DFT results

compound, space group, method, result
In2Ga3P3TeSe2, Pmm2, DFT-PBEsol, unit-cell volume 272.1 Å³; number of formula units Z 1
Ni₂PdPt, "Pmmm, orthorhombic", EAM (force field), cell volume (Z = 1) 51.09 Å³
L12-ordered Fe₃Pt, -, PBE0, unit cell volume (4 atoms) 53.88 Å³
pyrite-type N₂Sn, -, DFT-r2SCAN, unit-cell volume 131.6 Å³; number of atoms in the cell 12; volume per atom 10.97 Å³
AsBaFHg, "P4/nmm, tetragonal", PET-MAD-S 1.6 (machine-learned potential), cell volume (Z = 2) 189.0 Å³; volume per atom 23.63 Å³
Ag₂CuPd₅, "I4/mmm, tetragonal", HSE12, unit cell volume 243.9 Å³; number of formula units Z 2
AlInSb₂, "Pmc2₁, orthorhombic", DFT-PBEsol, conventional cell volume (8 atoms) 252.8 Å³
rhombohedral BiFeO₃, -, DFT-HSE06, "cell volume V (hexagonal axes, 30 atoms) 376.5 Å³; volume per atom 12.55 Å³"
Cd₃HgSe₆Zn₂, "P3m1, trigonal", DFT-PBE, conventional cell volume 333.7 Å³; number of atoms in the cell 12
Cr₃Nb₄, "P6/mmm, hexagonal", DFT-r2SCAN, unit-cell volume 107.9 Å³; number of atoms in the cell 7
BSe₂Ta₂, "R3̄m, rhombohedral", r2SCAN+rVV10, "unit-cell volume (hexagonal axes, 15 atoms) 260.9 Å³; volume per atom 17.39 Å³"
CuNiSi₂, "Cmcm, orthorhombic", DFT-r2SCAN, unit-cell volume 203.2 Å³; number of atoms in the cell 16; volume per atom 12.70 Å³